Computed values

[r2SCAN] rhombohedral barium lanthanum thorium oxide BaLa2Th2O8 (space group R-3m, rhombohedral): net moment = 0.00 μB/formula unit